Simulation summary

Q: What does r2SCAN give for C4H12O6P2 [P-1]?
A: The electronic band gap at the r2SCAN level without SOC is 6.97 eV.

Q: What does r2SCAN give for Na2Ba4Mo2O11 [Amm2]?
A: The electronic band gap at the r2SCAN level without SOC is 3.00 eV.

Task: estimate the r2SCAN result for Sn2Se3 [Pnma].
Answer: electronic band gap at the r2SCAN level without SOC 0.69 eV

Task: estimate the r2SCAN result for Li2InSbS4 [P2/m].
Answer: electronic band gap at the r2SCAN level without SOC 0.88 eV

Q: What does r2SCAN give for Na4Sr2SiP4 [Cc]?
A: The electronic band gap at the r2SCAN level without SOC is 1.28 eV.

Task: estimate the r2SCAN result for C6H4F2 [P21/c].
Answer: electronic band gap at the r2SCAN level without SOC 4.62 eV

Q: What does r2SCAN give for AgBi2SbO6 [R3]?
A: The electronic band gap at the r2SCAN level without SOC is 3.00 eV.

Task: estimate the r2SCAN result for CsK3ZnSb2 [P6_3/mmc].
Answer: electronic band gap at the r2SCAN level without SOC 1.53 eV

Task: estimate the r2SCAN result for C2H2O4 [Pbca].
Answer: electronic band gap at the r2SCAN level without SOC 3.63 eV

Q: What does r2SCAN give for Cu2ZrTeS2 [C2/m]?
A: The electronic band gap at the r2SCAN level without SOC is 0.27 eV.

Task: estimate the r2SCAN result for Sr3Ga3N5 [P-1].
Answer: electronic band gap at the r2SCAN level without SOC 1.89 eV

Q: What does r2SCAN give for NaSeF5 [Pnma]?
A: The electronic band gap at the r2SCAN level without SOC is 5.80 eV.

Task: estimate the r2SCAN result for Cu2BeGeS4 [I-42m].
Answer: electronic band gap at the r2SCAN level without SOC 0.69 eV

Task: estimate the r2SCAN result for KNa2TaO4 [I-42m].
Answer: electronic band gap at the r2SCAN level without SOC 4.71 eV

Q: What does r2SCAN give for matlockite-type SrClF [P4/nmm]?
A: The electronic band gap at the r2SCAN level without SOC is 6.51 eV.

Task: estimate the r2SCAN result for C5H4N2O2 [Pnma].
Answer: electronic band gap at the r2SCAN level without SOC 2.74 eV

Task: estimate the r2SCAN result for NaIBr3 [P-1].
Answer: electronic band gap at the r2SCAN level without SOC 1.91 eV

Task: estimate the r2SCAN result for SrB2Se4 [P2_1/c].
Answer: electronic band gap at the r2SCAN level without SOC 2.55 eV

Q: What does r2SCAN give for NaAuF4 [I4/mcm]?
A: The electronic band gap at the r2SCAN level without SOC is 2.59 eV.

Task: estimate the r2SCAN result for Sr3BCNCl2 [Pnma].
Answer: electronic band gap at the r2SCAN level without SOC 2.19 eV

In experiments on AgInO2 (α, delafossite, R-3m), the band gap is 1.9 eV.
Task: estimate the r2SCAN result for 2H-AgInO2 [P63/mmc].
Answer: electronic band gap at the r2SCAN level without SOC 0.75 eV

Q: What does r2SCAN give for C9H8N4O2S [P-1]?
A: The electronic band gap at the r2SCAN level without SOC is 1.69 eV.

Q: What does r2SCAN give for Rb3HTe [Pm-3m]?
A: The electronic band gap at the r2SCAN level without SOC is 3.24 eV.

Task: estimate the r2SCAN result for Pb2HfO6 [P4_2/mnm].
Answer: electronic band gap at the r2SCAN level without SOC 1.10 eV